Simulation summary

| Compound | Space group | Functional | Result |
|---|---|---|---|
| GeSnSr2Te4 | P2/m | r²SCAN+rVV10 | shortest Ge–Te distance 3.09 Å; shortest Sn–Te distance 3.17 Å; shortest Sr–Te distance 3.27 Å |
| GdYPt4Sn2 | P-6m2 | r2SCAN meta-GGA | shortest Pt–Sn distance 2.74 Å; shortest Y–Pt distance 3.00 Å; shortest Gd–Pt distance 3.01 Å |
| Ca-Cu-In compound CaCu3In2 | Cmcm | r2SCAN meta-GGA | smallest copper–copper separation d_min 2.36 Å; shortest Cu–In distance 2.64 Å; shortest Ca–Cu distance 2.95 Å |
| Cs5K3Cl8 | R-3m | r²SCAN+rVV10 | shortest K–Cl distance 3.20 Å; shortest Cs–Cl distance 3.34 Å |
| Dy2Na3SbTe6 | C2/m | r²SCAN+rVV10 | shortest Sb–Te distance 3.06 Å; shortest Dy–Te distance 3.08 Å; shortest Na–Te distance 3.19 Å |
| cubic perovskite CsF3V | - | r²SCAN+U | shortest V–F distance 2.14 Å; shortest Cs–F distance 3.03 Å |
| ScMg3Pd2 | Fd-3m | r2SCAN meta-GGA | shortest Sc–Pd distance 2.70 Å; shortest Mg–Pd distance 2.77 Å |
| C6H14AgClN2O4 | P21/m | r²SCAN+rVV10 | shortest N–H distance 1.02 Å; shortest C–H distance 1.09 Å; shortest O–Cl distance 1.45 Å; shortest Ag–N distance 2.15 Å |
| Y-Sc-Ag compound YSc5Ag4 | P4/mmm | r2SCAN meta-GGA | shortest Sc–Ag distance 2.96 Å; shortest Y–Sc distance 3.41 Å |
| Cu-Ag compound Cu7Ag | Cmmm | r2SCAN meta-GGA | smallest copper–copper separation d_min 2.49 Å; shortest Cu–Ag distance 2.59 Å |
| scandium nickel phosphide ScNi2P2 | P-3m1 | r2SCAN meta-GGA | shortest Ni–P distance 2.21 Å; shortest Sc–P distance 2.68 Å |
| Ir-Ta-Al compound Ir2TaAl | I4/mmm | r2SCAN meta-GGA | shortest Ir–Al distance 2.73 Å; shortest Ir–Ta distance 2.73 Å |